DFT results

Within r2SCAN, the sodium barium tin arsenide NaBa2Sn2As4 (space group C2/m) is found to have a volume of the conventional unit cell of 562.0 Å³ and a number of formula units Z of 2. Mg2AsCl (space group R3m) was studied in LDA, where its cell volume V (hexagonal axes) equals 310.9 Å³, its number of atoms in the cell equals 12 and its volume per atom equals 25.91 Å³.